Calculated properties

When LiSrLa3MnO8 (space group Amm2) is calculated with r²SCAN+U, the effective mass of holes in the c direction is 1.7 m₀, the hole effective mass along the b axis is 4.2 m₀ and the effective hole mass parallel to a is 5.8 m₀.
We ran r²SCAN on monoclinic ThCrBaN4 (space group No. 11) and found that its mh* at 4° from [101] is 1.3 m₀, its hole effective mass along the b axis is 1.7 m₀ and its mh* at 10° from [10−1] is 15 m₀.
When monoclinic Li4MnV3P4O16 (space group No. 6) is calculated with r²SCAN+U, the hole effective mass along the b axis is 5.0 m₀.
When C16H12O2S2 (space group P21/c) is calculated with r²SCAN+rVV10, the hole band mass in a direction inclined at 4° to [100] is 5.1 m₀, the hole effective mass along the b axis is 6.0 m₀ and the hole effective mass mh* at 4° from the (001) normal is 8.4 m₀.
When rhombohedral UY3Na3S8 (space group No. 166) is calculated with r²SCAN, the hole effective mass mh* in the (001) plane is 18 m₀.
When tetragonal Al2SrTe4 (space group No. 97) is calculated with r²SCAN+rVV10, the hole effective mass mh* in the (001) plane is 0.71 m₀ and the effective mass of holes in the c direction is 0.42 m₀.
When CsNaSiH6 (space group P312) is calculated with r²SCAN, the hole effective mass mh* in the (001) plane is 2.9 m₀ and the effective mass of holes in the c direction is 1.3 m₀.
We ran r²SCAN+U+rVV10 on orthorhombic Ti2ICl5 (space group No. 38) and found that its effective hole mass parallel to a is 0.93 m₀, its effective mass of holes in the c direction is 3.5 m₀ and its hole effective mass along the b axis is 48 m₀.
We ran r²SCAN on monoclinic RhCr2NaO8 (space group No. 12) and found that its hole effective mass along the b axis is 0.96 m₀ and its effective mass of holes at 4° to the c-axis is 12 m₀.
We ran r²SCAN on tetragonal Hf3Ba8Sb4O24 (space group No. 139) and found that its hole effective mass mh* in the (001) plane is 2.1 m₀ and its effective mass of holes in the c direction is 31 m₀.
When monoclinic CrLuSr2O6 (space group No. 12) is calculated with r²SCAN+U, the hole effective mass along the b axis is 3.1 m₀, the effective mass of holes at 3° to the bc-plane normal is 4.2 m₀ and the effective mass of holes at 3° to the c-axis is 6.2 m₀.
We ran r²SCAN on orthorhombic barium tetrafluorostannate (BaSnF4) (space group No. 63) and found that its effective mass of holes in the c direction is 1.5 m₀ and its effective hole mass parallel to a is 1.9 m₀.
When orthorhombic CuLiCs2H4 (space group No. 70) is calculated with r²SCAN, the effective hole mass parallel to a is 0.86 m₀, the hole effective mass along the b axis is 2.3 m₀ and the effective mass of holes in the c direction is 6.2 m₀.
When orthorhombic UCuRbSe3 (space group No. 63) is calculated with r²SCAN+rVV10, the effective mass of holes in the c direction is 2.8 m₀, the effective hole mass parallel to a is 4.9 m₀ and the hole effective mass along the b axis is 30 m₀.
We ran r²SCAN+rVV10 on tetragonal Tl2IBr (space group No. 123) and found that its hole effective mass mh* in the (001) plane is 0.29 m₀ and its effective mass of holes in the c direction is 0.76 m₀.
When monoclinic UCs2I5Br (space group No. 8) is calculated with r²SCAN+U, the effective mass of holes in the c direction is 1.9 m₀, the hole effective mass along the b axis is 8.2 m₀ and the hole effective mass along a* is 28 m₀.
We ran r²SCAN+U+rVV10 on CsTlFeBr4 (space group P21/m) and found that its hole effective mass mh* at 2° from the (001) normal is 20 m₀.
We ran r²SCAN+rVV10 on trigonal CaSrPCl (space group No. 156) and found that its hole effective mass mh* in the (001) plane is 3.4 m₀.
We ran r²SCAN+rVV10 on C12H21ClN2O (space group P-1) and found that its hole effective mass mh* at 15° from the (001) normal is 21 m₀ and its mh* at 3° from [1−10] is 28 m₀.
We ran r²SCAN+rVV10 on trigonal ZrGaCsBr6 (space group No. 163) and found that its hole effective mass mh* in the (001) plane is 10 m₀.
We ran r²SCAN on monoclinic Lu2Na2B2TeO10 (space group No. 14) and found that its hole band mass in a direction inclined at 7° to [100] is 10 m₀, its hole effective mass along the b axis is 32 m₀ and its hole effective mass mh* at 7° from the (001) normal is 38 m₀.
We ran r²SCAN+U on rhombohedral Ti3V2WP6O24 (space group No. 146) and found that its effective mass of holes in the c direction is 37 m₀.
When orthorhombic barium tetraborate (BaB4O7) (space group No. 31) is calculated with r²SCAN, the effective mass of holes in the c direction is 2.6 m₀, the effective hole mass parallel to a is 5.7 m₀ and the hole effective mass along the b axis is 31 m₀.
When orthorhombic VCs2Br4Cl2 (space group No. 69) is calculated with r²SCAN+U+rVV10, the effective mass of holes in the c direction is 0.86 m₀ and the effective hole mass parallel to a is 0.90 m₀.